Simulation summary

[r2SCAN] Hf₅CrSb₂ (I4/mcm): maximum local magnetic moment = 2.36 μB, magnetization = 0.00 T, magnitude of the spin polarization at the Fermi level = 0.00 %, energy by which FM order is favored over the best competing order = -43 meV per magnetic atom
[r2SCAN] Pd₄PtCu₅ (P4/mmm) (remark: metallic, and in good metals electrons carry most of the heat): bulk-to-shear modulus ratio = 3.76, compressional wave velocity = 4.57 km/s, shear wave velocity = 2.03 km/s, average sound speed v_avg = 2.29 km/s, Debye temperature θD = 288 K, minimum phonon thermal conductivity = 0.86 W/m·K
[r²SCAN+rVV10 shifted to the HSE06 gap] Cs5IBr4 (I4/mmm): direct absorption edge (α = 1 μm⁻¹) = 5.31 eV, calculated optical absorption onset relative to Eg = 0.34 eV, direct absorption edge (α = 10 μm⁻¹) = 5.79 eV, linear absorption coefficient (direct transitions, 589 nm) = 0.00 per μm, ideal solar conversion efficiency of a 0.5 micron thick PV cell without phonon-assisted absorption = 0.0 %
[r²SCAN with spin–orbit coupling] Nb₃Mn₃Ge₂Si (P6̄2m): orbital magnetic moment of niobium with spins along the b axis = 0.000 μB, orbital magnetic moment of niobium with spins along [210] = -0.005 μB
[r2SCAN] Sc₅IrPt₄ (P4/mmm): m(Ir) = 0.15 μB
[r2SCAN] ScTiSi2 (Amm2): mean imaginary part of the interband dielectric function from 800 to 2500 nm = 27
[r2SCAN] Mg₂SiO₄ (Cmc2₁) (remark: signs depend on the cell's orientation): clamped-ion electro-optic coefficient r23 = 0.04 pm/V, clamped-ion electro-optic coefficient r13 = 0.09 pm/V, clamped-ion electro-optic coefficient r51 = 0.10 pm/V, clamped-ion electro-optic coefficient r42 = 0.04 pm/V, clamped-ion electro-optic coefficient r33 = 0.02 pm/V
[r2SCAN] SrSc2In3 (P4/mmm): real part ε1 of the complex permittivity for 633 nm light = -2.0, ε2 at 633 nm = 21